First-principles data

MgS2O6F2 (P-3), electrons by HSE06 with spin–orbit coupling -> S at carrier concentration 1e+18 cm⁻³ and T = 300 K -424 μV K⁻¹, S at carrier concentration 1e+19 cm⁻³ and T = 300 K -232 μV K⁻¹, S at carrier concentration 1e+20 cm⁻³ and T = 300 K -79 μV K⁻¹
Hf3TaRu4 (P4/mmm) by r2SCAN meta-GGA -> density of states at the Fermi energy including spin-orbit interaction 0.44 per eV per atom, cohesive energy including spin-orbit coupling 6.99 eV/atom
PbCu3InS4 (Ama2) by DFT (PBEsol) -> average volume per atom 19.7 Å³/atom
ZrNb2C3 (C2/m) by r2SCAN meta-GGA -> r2SCAN superconducting gap anisotropy on the Fermi surface 23 %, coherence length ξ of the defect-free superconductor calculated with the r2SCAN functional 60 nm, r2SCAN London penetration depth λ_L in the clean limit 49 nm, r2SCAN product λ⟨ω²⟩ of EPC constant and mean square phonon frequency 1256 meV², logarithmic average phonon frequency ω_log in r2SCAN 28.6 meV
CaNi4Sn2 (I4/mcm), (1 0 1) slab, 13.6 Å thick layer by r²SCAN+rVV10+SOC -> electronic density of states near the Fermi level (within about 0.2 eV) 0.630 states/eV per atom
TlBa2YF8 (I-4m2) by r2SCAN meta-GGA -> V_zz(Tl) -4.35 ×10²¹ V/m², (V_xx − V_yy)/V_zz at the Tl site 0.00, V_zz(Y) 0.31 ×10²¹ V/m², (V_xx − V_yy)/V_zz at the Y site 0.00, V_zz(F) 2.64 ×10²¹ V/m², (V_xx − V_yy)/V_zz at the F site 0.28
Cd2HgO3 (Cm), neutral interstitial Cd, 30 atoms/cell by HSE06 hybrid DFT -> calculated widest gap in the density of states around E_F 1.279 eV, calculated energy of the lowest unoccupied state relative to the highest occupied state 1.279 eV
IrCuSn4 (P4/mmm) by PET-OMat-S (machine-learned potential) -> B_0 81 GPa
Zn2InGa5 (Immm) by r2SCAN meta-GGA -> ratio of absorption cross-section to particle volume for a small sphere suspended in water at wavelengths of 400 to 700 nm 4.2 μm²/μm³, ratio of absorption cross-section to particle volume for a small sphere suspended in water at wavelengths of 700 to 1350 nm 1.3 μm²/μm³
NaV2O4 (Pmc2_1) by r²SCAN+U -> distance to the convex hull 0.0 meV per atom, density ρ 4.42 g/cm^3
CrAs2 (Pnnm), spins up-up-down-down by HSE06 hybrid DFT -> total magnetic moment per atom 0.00 Bohr magnetons per atom
TiMnS4 (P2/m), isolated sheet, layer count 1 by BEEF-vdW -> energy of cleavage 0.23 J/m²
Mn2Co4AlSi (P4/mmm) by r2SCAN meta-GGA -> modulus of rigidity 129 GPa, Young's modulus of elasticity 322 GPa
CsNpVCl6 (P312) by r²SCAN+U -> volume magnetization μ_0M 0.26 T
MgNi2Al (P4/mmm) by DFT (PBEsol) -> B_0 122 GPa
LiFe6Ge4 (R-3m) by r2SCAN meta-GGA -> d ln M/d ln V 0.85, B 124 GPa